{"formula": "Ba₂AsPBr₂", "sg": "Pc", "case": "2 + 2 superlattice", "xc": "PBEsol", "mean distance from As to its 2 nearest neighbours [Å]": 2.740, "mean distance from P to its 2 nearest neighbours [Å]": 2.706}